DFT results

r2SCAN meta-GGA run on ZnBa3Si2 (#14) finished: average partial charge on barium by Bader partitioning = 1.23 e, average partial charge on zinc by Bader partitioning = -0.52 e, average partial charge on silicon by Bader partitioning = -1.59 e
r2SCAN meta-GGA run on GdHS (P-6m2) finished: hull distance = 0.0 meV per atom, E_coh = 4.84 eV atom⁻¹, volumetric mass density = 6.71 g/cm3
r2SCAN meta-GGA run on ZnAg2MgBa (#44) finished: wavelength of the dip in R(λ) = 430 nm, reflectance at the dip = 58 %
DFT-LDA run on Al4Cu4WTa3 (#8), neutral missing Ta atom (next to 5 Al, 7 Cu, 3 Ta and 1 W), 36-atom cell, from the pure elements (remark: doubtful: it includes the strain energy of another functional's geometry) finished: ΔEf = 4.08 eV
r²SCAN+U run on HfMnO3 (#148) finished: elastic constant C11 = 294 GPa, elastic constant C12 = 155 GPa, elastic constant C13 = 96.7 GPa, elastic constant C33 = 206 GPa, elastic constant C44 = 44.5 GPa, elastic constant C14 = 12.1 GPa
r2SCAN meta-GGA run on GaZn2Co5B2 (#127) finished: average partial charge on cobalt by Bader partitioning = -0.13 e, average partial charge on zinc by Bader partitioning = 0.53 e, average partial charge on gallium by Bader partitioning = 0.16 e, average partial charge on boron by Bader partitioning = -0.29 e
r²SCAN+rVV10 run on HgSr2SbAs (#36) finished: CBM effective mass = 0.10 m₀
r2SCAN meta-GGA run on RuAc2O6 (#14) finished: mean Bader atomic volume of actinium = 21.3 Å3, mean Bader atomic volume of ruthenium = 9.2 Å3, mean Bader atomic volume of oxygen = 14.8 Å3
r²SCAN+rVV10 run on KSnVTe4 (Pm) finished: splitting between the top valence band and the next same-spin band = 0.14 eV
r2SCAN meta-GGA run on Pu2ClF4 (R-3m) finished: average volume per atom = 16.5 A^3/atom
r2SCAN meta-GGA run on Zr2HfSe3Te3, two-dimensional crystal finished: work function = 5.00 eV
r2SCAN meta-GGA run on Sn4Ir3MgSr2 (#115) finished: shear elastic modulus = 23.7 GPa, Young's modulus (Y) = 65.7 GPa, Poisson's ratio = 0.38, volumetric mass density = 8.98 g/cm3, modulus of hydrostatic compression = 92.7 GPa
a dielectric-dependent hybrid with spin–orbit coupling run on BaTi0.5Zr0.5O3–KNbO3 heterointerface, strained to BaTi0.5Zr0.5O3 (001) finished: valence-band edge of BaTi0.5Zr0.5O3 above that of KNbO3 = -0.334 eV, computed Eg(BaZr0.5Ti0.5O3) = 4.082 eV, computed Eg(KNbO3) = 2.696 eV
r2SCAN meta-GGA run on Ru6V5Ti (#71) finished: volumetric mass density = 9.26 g/cm3
r2SCAN meta-GGA run on melilite-type ZnSr2Ge2OS6 finished: elastic constant C11 = 89.0 GPa, elastic constant C12 = 38.2 GPa, elastic constant C13 = 26.7 GPa, elastic constant C33 = 86.3 GPa, elastic constant C44 = 22.1 GPa, elastic constant C66 = 26.8 GPa
r2SCAN meta-GGA run on TlLu2C (#194) finished: unscreened intraband plasma energy = 3.49 eV, lowest unscreened intraband plasma energy over electric-field directions = 0.65 eV, lowest plasmon energy = 7.48 eV, −Re(ε)/Im(ε) at a wavelength of 633 nm = 0.09, solar absorptance at zero transmittance = 49 %, visible light transmittance of a 10 nm film = 40 %